Calculated properties

Calculations on CsMnTc2O8 [C2/m] with DFT-HSE06 yield a calculated gap of one spin of 2.43 eV.

With DFT-HSE06, we obtain for a (1 1 0)-oriented ZrTa2Nb3 surface [#123] (t_film = 9.3 Å) a density of states within about 0.2 eV of the Fermi level of 1.055 states/eV per atom.

With the study of doping limits (r²SCAN, against HSE06's band edges), we obtain for CuAuInGaSe4 [#82] a n-type doping limit below the conduction-band bottom of 0.39 eV and a p-type doping limit above the valence-band top of 0.09 eV.

With HSE06 + SOC, we obtain for holes in Sr3CaPtO6 [R-3c] (remark: The holes are so heavy that they may hop rather than move in bands, which the calculation assumes) a Seebeck coefficient at 300 K (doping 1e+18 per cm³) of 733 μV/K, a Seebeck coefficient at 300 K (doping 1e+19 per cm³) of 535 μV/K, a Seebeck coefficient at 300 K (doping 1e+20 per cm³) of 338 μV/K and a Seebeck coefficient at 300 K (doping 1e+21 per cm³) of 149 μV/K.